First-principles data

AM05 gives AgMgSn₂Sr (space group I4̄m2) a volume of the conventional unit cell of 259.7 Å³, a number of atoms in the cell of 10 and a volume per atom of 25.97 Å³.

LAK gives CdCsLiSeTe (space group C222₁) (remark: doubtful: the cell isn't fully relaxed) a volume of the conventional unit cell of 662.9 Å³ and a number of formula units Z of 4.

hybrid DFT (HSE06) predicts that molybdenum monophosphide (MoP) (space group P6₃/mmc) has a volume of the conventional unit cell of 112.8 Å³, a number of formula units Z of 4 and a volume per atom of 14.10 Å³.

DFT-PBEsol gives Pd₇V (space group Fm3̄m) a volume of the conventional unit cell (32 atoms) of 459.6 Å³.

PET-OMat-S (machine-learned potential) gives Mo₂SbSn₃ (space group Fmm2) a volume of the conventional unit cell (24 atoms) of 505.0 Å³.

r2SCAN+rVV10 predicts that Cu₂MgSe₃SiTe (space group Pmn2₁) has a volume of the conventional unit cell (16 atoms) of 367.8 Å³ and a volume per atom of 22.99 Å³.

DFT (r2SCAN) gives FePSe (space group P21/c) a volume of the conventional unit cell of 174.5 Å³ and a number of formula units Z of 4.

DFT (r2SCAN) gives Ga₆Sc (space group P4/nbm) a volume of the conventional unit cell of 251.4 Å³ and a number of atoms in the cell of 14.

DFT (r2SCAN) predicts that Os₃Tc (space group P6₃/mmc) has a volume of the conventional unit cell (8 atoms) of 112.2 Å³ and a volume per atom of 14.03 Å³.

hybrid DFT (HSE06) gives potassium chlorostannate (K₂SnCl₆) (space group P3̄m1) a volume of the conventional unit cell of 278.0 Å³ and a number of atoms in the cell of 9.

DFT (r2SCAN) gives CaPd₄Si₄ (space group P4₂/nmc) a volume of the conventional unit cell of 296.6 Å³ and a number of atoms in the cell of 18.

vdW-DF2 predicts that CoLaSr (space group Cmcm) (remark: doubtful: it relaxed to a cell whose proportions differ from the given one's by over 8%) has a volume of the conventional unit cell (12 atoms) of 395.5 Å³ and a volume per atom of 32.95 Å³.

DFT (r2SCAN) gives Nb₄Ru₄Si₇ (space group I4/mmm) a volume of the conventional unit cell (60 atoms) of 865.2 Å³.

PBE0 predicts that AgInOS (space group P2/m) has a volume of the conventional unit cell of 142.1 Å³ and a number of atoms in the cell of 8.

PBE+D3(BJ) predicts that GaSbP2 (space group P3m1) has a volume of the conventional unit cell of 193.8 Å³ and a number of atoms in the cell of 8.

DFT (r2SCAN) gives P₂S₆Zr (space group R3) a volume of the conventional unit cell (hexagonal axes) of 679.3 Å³ and a number of atoms in the cell of 27.

DFT (r2SCAN) gives N₃OTi₃ (space group Cmcm) a volume of the conventional unit cell of 272.7 Å³ and a number of atoms in the cell of 28.

PBE0 gives α-anhydrous beryllium sulfate a volume of the conventional unit cell (Z = 2) of 144.2 Å³.

DFT-PBEsol predicts that CaKNaSn (space group F4̄3m) has a volume of the conventional unit cell of 480.8 Å³, a number of formula units Z of 4 and a volume per atom of 30.05 Å³.

MACE-MPA-0 (machine-learned potential) predicts that CoMnPdPt (space group Pmmm) has a volume of the conventional unit cell (4 atoms) of 56.52 Å³.

DFT (r2SCAN) gives AuCsCu₅P₂ (space group P4/mmm) a volume of the conventional unit cell of 164.9 Å³ and a number of atoms in the cell of 9.

hybrid DFT (HSE06) gives Be₂MgS₃ (space group R3m) a volume of the conventional unit cell (hexagonal axes, 18 atoms) of 287.6 Å³ and a volume per atom of 15.98 Å³.

DFT (r2SCAN) predicts that Sr7Ge3 (space group P63mc) has a volume of the conventional unit cell of 767.4 Å³ and a number of formula units Z of 2.

r2SCAN+rVV10 predicts that In3AlN4 (space group P3m1) has a volume of the conventional unit cell of 113.7 Å³ and a number of formula units Z of 1.